KCdBr3 in C2/c, #15 | r2SCAN+rVV10 | magnetic moment 0.00 μB/formula unit
cubic elpasolite Rb2NaLuF6 | DFT (r2SCAN) | net moment per formula unit 0.00 μB
B20 CrGe | rev-vdW-DF2 (remark: other calculations of this phase find no net moment) | magnetic moment 0.70 μB per formula unit
Sr(N3)2 in Ccce, #68 | DFT (r2SCAN) | net magnetic moment 0.00 μB per formula unit
C14 FeBe2 in P6_3/mmc, #194 | DFT (r2SCAN) | magnetic moment 2.12 μB/formula unit
RbLiO2 in P21/m | DFT (r2SCAN) | net moment 0.00 μB per formula unit
CrFeZn2 in P4/mmm, #123 | DFT (r2SCAN) (remark: not the ground state) | net magnetic moment per formula unit 5.76 μB
La2NiZn3 in Cm | DFT (PBE) | magnetic moment per formula unit 0.00 μB
Fe6GaBi in P-6m2, #187 | DFT (LDA) (remark: another spin order may be lower) | magnetic moment 12.05 μB/formula unit
Fe9Al13Ge2 in C2/m, #12 | DFT (r2SCAN) | total magnetic moment per formula unit 0.00 μB
PtNi6Al in P4/mmm | DFT (PBE) (remark: another spin order may be lower) | magnetic moment 2.12 μB per formula unit
rutile GeO2 in P42/mnm | DFT (LDA) | magnetic moment 0.00 μB/formula unit
Zr2VS4Te2 in Cm | MS1 (remark: another spin order may be lower) | net magnetic moment 1.45 μB per formula unit
L12 Fe3Pt in Pm-3m, #221 | MS2 | net magnetic moment per formula unit 3.4 μB
Ba4SbAsO in I4mm, #107 | r2SCAN+rVV10 | net magnetic moment 0.00 μB/formula unit
Pd2FeCo in Imm2 | HSE03 (remark: another spin order may be lower) | total spin moment 6.13 μB per formula unit
SiTeS in Ima2, #46 | HSE06+D3 | net magnetic moment 0.00 μB per formula unit
MnAl2O4 spinel | rVV10 (remark: in its own antiferromagnetic order) | total spin moment per formula unit 0.00 μB
Tm6AuSiN2 in R32, #155 | DFT (r2SCAN) (remark: 4f moments left out) | total magnetic moment per formula unit 0.00 μB
CrPt2Ga in P4/mmm | hybrid DFT (HSE06) | magnetic moment 0.00 μB/formula unit
HfCo5NiGe6 in Cmm2, #35 | vdW-DF-cx (remark: doubtful: the result may owe much to the strain of another method's geometry) | total spin moment 0.24 μB per formula unit
Sc2Fe17C2 in C2/m, #12 | DFT (r2SCAN) | total magnetic moment per formula unit 42.03 μB
LiMgPb in P-62m, #189 | DFT (r2SCAN) | magnetic moment per formula unit 0.00 μB
Tl2MgZrS4 in C2/c, #15 | DFT (r2SCAN) | magnetic moment 0.00 μB per formula unit
HfNb5C6 in C2/m, #12 | DFT (r2SCAN) | total spin moment 0.00 μB per formula unit
CoPtGa2O6 in C2/c, #15 | r2SCAN+U | magnetic moment per formula unit 0.00 μB
KCuSc2Se4 in Cmcm, #63 | r2SCAN+rVV10 | net magnetic moment 0.00 μB per formula unit
V2O5 in C2/m, #12 | r2SCAN+rVV10 | total magnetic moment 0.00 μB per formula unit
Ho3S4 in I-43d | DFT (PBE) (remark: 4f moments left out) | total spin moment per formula unit 0.00 μB
CsCoS2 in Immm | TASK (remark: other calculations of this phase find no net moment) | total spin moment 3.91 μB/formula unit
Ca6CoNiTi2O12 in R32 | DFT (PBEsol) (remark: another spin order may be lower) | magnetic moment 5.00 μB/formula unit
GaTeI in Pnma, #62 | r2SCAN+rVV10 | total magnetic moment per formula unit 0.00 μB